DFT results

We ran DFT (PBE) on MoP (P-6m2) and found that its conventional cell volume (Z = 1) is 29.02 Å³ and its volume per atom is 14.51 Å³.
When Ta2Nb3N5 (Amm2) is calculated with DFT (PBE), the unit cell volume is 218.6 Å³ and the number of formula units Z is 2.
We ran PET-OMAD-S (machine-learned potential) on wurtzite zinc(II) selenide and found that its cell volume V (4 atoms) is 89.50 Å³.
When GaAl$_2$Sb$_3$ (P3m1, trigonal) is calculated with PET-OMAD-S (machine-learned potential), the unit cell volume is 173.6 Å³, the number of formula units Z is 1 and the volume per atom is 28.93 Å³.
We ran DFT (r2SCAN) on Li3AlP2 (Ibam) and found that its unit cell volume is 395.5 Å³ and its number of atoms in the cell is 24.
When Ba2MnF6 (Cmce) is calculated with PBE+U, the cell volume (Z = 4) is 666.7 Å³.
We ran PET-OMat-S (machine-learned potential) on Hf$_3$Pd (Pm-3n, cubic) and found that its volume of the conventional unit cell (8 atoms) is 160.6 Å³ and its volume per atom is 20.07 Å³.
We ran DFT (r2SCAN) on LaPtGa (P63/mmc) and found that its volume of the conventional unit cell is 136.8 Å³ and its number of atoms in the cell is 6.